Task: estimate the r2SCAN meta-GGA result for the (10-10) surface of Ti2S3 in R-3 (ending in Ti2S3 over Ti2S3).
Answer: surface formation energy 0.86 J/m²

Q: What does r2SCAN meta-GGA give for AgInSnSeS3 in No. 46?
A: The formation energy from the elements is -0.54 eV atom⁻¹.